Simulation summary

[AM05] tetragonal barium peroxide: volume of the unit cell = 99.72 Å³, number of formula units Z = 2
[HSE06] EuLaPd2Sb2 (space group P-3m1): volume of the unit cell (6 atoms) = 156.2 Å³
[PBE] PbRuO₃ (space group Pm3̄m): volume of the unit cell = 63.23 Å³, number of atoms in the cell = 5, volume per atom = 12.65 Å³
[r2SCAN+rVV10] MgHBr (space group R-3m): volume of the unit cell (hexagonal axes) = 321.8 Å³, number of formula units Z = 6
[WC] CoNbO₄ (space group Cmmm): volume of the unit cell (12 atoms) = 121.2 Å³, volume per atom = 10.10 Å³
[SCAN] chromium (space group Im3̄m): volume of the unit cell (2 atoms) = 25.04 Å³
[MACE-MPA-0 (machine-learned potential)] Hf₃GeN₂ (space group P6₃/mmc): volume of the unit cell (Z = 2) = 168.8 Å³, volume per atom = 14.07 Å³
[r2SCAN] LiSrLa₃ZnSb₂O₁₂ (space group P2₁): volume of the unit cell = 512.8 Å³, number of formula units Z = 2, volume per atom = 12.82 Å³
[HSE06] CaBi₄O₉ (space group P2/c): volume of the unit cell (28 atoms) = 413.0 Å³
[MACE-MPA-0 (machine-learned potential)] L10 AuCu (space group P4/mmm): volume of the unit cell (2 atoms) = 30.21 Å³, volume per atom = 15.11 Å³
[r2SCAN] ScZnAl (space group Imma): volume of the unit cell (12 atoms) = 206.4 Å³
[PET-OMAD-S (machine-learned potential)] BaLaSi4 (space group P6/mmm): volume of the unit cell = 135.6 Å³, number of atoms in the cell = 6, volume per atom = 22.60 Å³
[r2SCAN] Li₄I₃Cl (space group Pm3̄m): volume of the unit cell = 199.8 Å³, number of formula units Z = 1, volume per atom = 24.98 Å³
[HSE03+SOC] SrPdP (space group P63/mmc): volume of the unit cell = 132.2 Å³, number of formula units Z = 2, volume per atom = 22.04 Å³
[r2SCAN] Pb₄GeSn₃ (space group Cm): volume of the unit cell (16 atoms) = 590.4 Å³
[rev-vdW-DF2] β1-Cu3Al (space group Fm-3m): volume of the unit cell = 197.5 Å³, number of formula units Z = 4